Computed values

| Crystal | Symmetry | lab value | Functional | Result |
|---|---|---|---|---|
| BaAs | P-6m2 | - | r²SCAN+rVV10 | E_hull 49 meV atom⁻¹; cohesive energy Ec 3.90 eV/atom; density 4.92 g/cm³ |
| Pu2SrCs3Br9 | P-3m1 | - | r²SCAN+U | E_hull 11 meV atom⁻¹; density 4.44 g/cm³ |
| SnBe2SiP4 | I-4 | - | r2SCAN meta-GGA | E_hull 18 meV atom⁻¹; cohesive energy Ec 3.99 eV/atom; density 3.29 g/cm³; formation energy per atom including spin-orbit coupling -0.358 eV/atom |
| CuAl(SO4)2Cl·14H2O | P-1 | density 1.82 g/cm³ (aubertite) | r²SCAN+rVV10 | E_hull 1 meV atom⁻¹; cohesive energy Ec 3.85 eV/atom; density 1.90 g/cm³ |
| Ca2FeO3Cl | P4/nmm | - | r²SCAN+U | E_hull 6 meV atom⁻¹; density 3.61 g/cm³ |
| C5H8Cl8N6O4P6 | P-1 | - | r²SCAN+rVV10 | E_hull 194 meV atom⁻¹; cohesive energy Ec 4.14 eV/atom; density 2.05 g/cm³ |
| YCeBr5 | P2_1/m | - | r²SCAN+rVV10 | E_hull 0.0 meV atom⁻¹; cohesive energy Ec 4.40 eV/atom; density 4.97 g/cm³ |
| Al2Se2IBr | Cm | - | r²SCAN+rVV10 | E_hull 21 meV atom⁻¹; cohesive energy Ec 3.64 eV/atom; density 3.82 g/cm³; formation energy per atom including spin-orbit coupling -0.992 eV/atom |